Pt (111) deposited on Si₂N₂O (110) (sinoite type); r2SCAN+rVV10 (remark: this method failed its lab check); work of separation 1.94 J/m²; work of adhesion (at most twice the metal's surface energy) 1.94 J/m²; contact angle 94 degrees
Cu₂O (111) [Pn-3m]/ZnGa₂O₄ (111) [Fd-3m] junction, fit 2; r2SCAN+rVV10; work of separation 1.90 J/m²; shortest distance across 1.88 Å; interface dipole 0.748 eV
Si₃N₄ (10-10) [P31c]/LaGaO₃ (100) [Pnma] junction; r2SCAN+rVV10; work of separation 3.57 J/m²; shortest distance across 1.65 Å; interface dipole 3.20 eV
TaNi₂ (001) [I4/mmm]/CuS₂ (100) [Pa-3] junction; r2SCAN+rVV10; work of separation 3.48 J/m²; shortest distance across 2.15 Å; contact potential -0.11 eV
TaO₂ (100) [P4₂/mnm]/V₃Sn (110) [Pm-3n] junction; r2SCAN+rVV10; work of separation 3.12 J/m²; shortest distance across 1.78 Å; contact potential 0.83 eV
Pm-3m ThRh3(111) on P63/mmc Cr2AlC(0001); r2SCAN+rVV10; work of separation 4.78 J/m²; shortest distance across 2.60 Å; contact potential -0.849 eV
CoB (210) [Pnma]/MoO₃ (100) [Pnma] junction; r2SCAN+rVV10 (remark: this method failed a lab check: work of separation); work of separation 1.09 J/m²
Zr (0001) [P6₃/mmc]/Ba₃P₂O₈ (0001) [R-3m] junction; r2SCAN+rVV10 (remark: this method failed a lab check: work of separation); work of separation 0.608 J/m²
BaSe₃ (101) [P-42₁m]/GeS (100) [Pnma] junction, fit 2; r2SCAN+rVV10; work of separation 0.393 J/m²; shortest distance across 2.97 Å; interface dipole -0.0941 eV
SnWO₄ (010) [Pnna]/Nb₂O₅ (100) [C2/c] junction; r2SCAN+rVV10; work of separation 0.568 J/m²; shortest distance across 2.34 Å
C2/m NbSb2(20-1) on I-42d AgAlTe2(110); r2SCAN+rVV10 (remark: this method failed a lab check: work of separation); work of separation 0.63 J/m²
Pm-3m Ca3BiN(110) on F-43m NbFeSb(110); r2SCAN+rVV10; work of separation 1.40 J/m²; shortest distance across 1.92 Å; interface dipole -2.56 eV
HfSiO₄ (110) [I4₁/amd]/PbClF (001) [P4/nmm] junction; r2SCAN+rVV10; work of separation 0.22 J/m²; shortest distance across 3.01 Å; interface dipole 0.01 eV
Fm-3m NaBr(110) on P4/mmm K2PdCl4(001), fit 2; r2SCAN+rVV10; work of separation 0.214 J/m²; shortest distance across 2.76 Å; interface dipole 1.92 eV
VRh₃ (110) [Pm-3m]/TaN (100) [Fm-3m] junction; r2SCAN+rVV10; work of separation 3.54 J/m²; shortest distance across 2.14 Å; contact potential 1.36 eV
KZnF₃ (100) [Pm-3m]/Ca₄Al₆O₁₃ (100) [I-43m] junction; r2SCAN+rVV10; work of separation 1.52 J/m²; shortest distance across 1.74 Å; interface dipole 2.05 eV
AuZn (110) [Pm-3m]/BaTiO₃ (11-20) [R3m] junction; r2SCAN+rVV10 (remark: this method failed a lab check: work of separation); work of separation 1.17 J/m²
I4/mcm Ta2B(001) on Pm-3m PaIr3(100); r2SCAN+rVV10; work of separation 6.65 J/m²; shortest distance across 2.57 Å; contact potential -0.133 eV
P63/mmc Ti2AlC(0001) on F-43m InAs(110); r2SCAN+rVV10 (remark: this method failed a lab check: work of separation); work of separation 2.80 J/m²
Pd (100) [Fm-3m]/ScNiBi (100) [F-43m] junction; r2SCAN+rVV10 (remark: this method failed a lab check: work of separation); work of separation 3.33 J/m²
Ta (110) deposited on TiO₂ (001) (anatase structure); r2SCAN+rVV10 (remark: this method failed a lab check: a work of adhesion's change between two substrates); work of separation 2.81 J/m²; work of adhesion (at most twice the metal's surface energy) 2.81 J/m²; contact angle 91 degrees
YSi₂ (103) [I4₁/amd]/GeSb₂Te₄ (0001) [R-3m] junction; r2SCAN+rVV10 (remark: this method failed a lab check: work of separation); work of separation 0.49 J/m²
Th (111) [Fm-3m]/MoTe₂ (001) [P2₁/m] junction; r2SCAN+rVV10; work of separation 1.76 J/m²; shortest distance across 3.15 Å; contact potential -1.17 eV
TbN (100) [Fm-3m]/TeO₂ (100) [P4₁2₁2] junction; r2SCAN+rVV10; work of separation 0.96 J/m²; shortest distance across 2.02 Å; interface dipole -0.73 eV